Calculated properties

r2SCAN+rVV10 run on CuPt-ordered In2AsP (R3m) finished: r.m.s. amplitude of thermal vibration of In along the c-axis at T = 298 K = 0.107 Å, r.m.s. amplitude of thermal vibration of In transverse to the c-axis at T = 298 K = 0.108 Å, r.m.s. amplitude of thermal vibration of As along the c-axis at T = 298 K = 0.099 Å, r.m.s. amplitude of thermal vibration of As transverse to the c-axis at T = 298 K = 0.103 Å, r.m.s. amplitude of thermal vibration of P along the c-axis at T = 298 K = 0.100 Å, r.m.s. amplitude of thermal vibration of P transverse to the c-axis at T = 298 K = 0.098 Å